DFT results

crystal	symmetry	functional	remark	net magnetic moment [μB/formula unit]
orthorhombic Tm2Al3	Fdd2	r²SCAN	4f moments left out	0.00
hexagonal LaCo3Cu2	P6/mmm	WC	other calculations of this phase find no net moment	3.76
tetragonal CrCo5	P4/mmm	rev-vdW-DF2+SOC	another spin order may be lower	6.00
W5Si3-type Cr5Si3	-	HSE06	in its own antiferromagnetic order	0.00
tetragonal Na2MgVF8	I-4	r²SCAN	another spin order may be lower	1.00
trigonal CuNb2S4	P3m1	r2SCAN+rVV10	-	0.16
orthorhombic Ba2ZrSi2	Ibam	r2SCAN+rVV10	-	0.00
LaAu3S3	Fddd	r2SCAN+rVV10	-	0.00
orthorhombic BaMn4GeSe3	Amm2	r²SCAN	-	0.00
orthorhombic SnMoO4	Pmn21	r2SCAN+U	the magnetic order is undecided	2.00
rhombohedral CsGeI3	-	r²SCAN	-	0.00
hexagonal K3TaF8	P63mc	HSE06	-	0.00
hexagonal LiN2	P63/mmc	r²SCAN	-	0.00
cubic GeTe	-	r2SCAN+D4	-	0.00
HfTiBN	Cmcm	r²SCAN	-	0.00
trigonal Mo2VSe4Te2	P3m1	HSE06+D3(BJ)	another spin order may be lower	1.00
CrAl	Pm-3m	HSEsol	not the ground state	2.92
tetragonal TiTaCo4Ag2	P-4m2	PBEsol	another spin order may be lower	0.68
cubic Sc6Ge2VS6	Fm-3m	r²SCAN	-	0.00
tetragonal BaFe2SnO6	P4/mmm	optB88-vdW	another spin order may be lower	6.73
Na2Mg(SO3)2·2H2O	P-1	r2SCAN+rVV10	-	0.00
cubic Ru2FeSn	Fm-3m	rev-vdW-DF2	-	4.11
SrCu2F6	Pmn21	r²SCAN	-	0.00
monoclinic Ag3VO4	-	r2SCAN+rVV10	-	0.00
tetragonal Hf4CrCN4	I4mm	HSEsol	another spin order may be lower	3.28
hexagonal CrH	P63/mmc	HSE06+D3	in its own antiferromagnetic order	0.00
cubic LiBC4N4	P-43m	PBE	-	0.00
hexagonal Hf4Zr5	P63/mmc	PBEsol	-	0.00
hexagonal YZrNi2Si2	P-6m2	r²SCAN	-	0.00
monoclinic Ca3ScMnO6	C2/c	r²SCAN	another spin order may be lower	4.00
tetragonal CoCrN2	I-42d	r²SCAN	-	0.99
cubic Ba3OTe	Pm-3m	r2SCAN+rVV10	-	0.00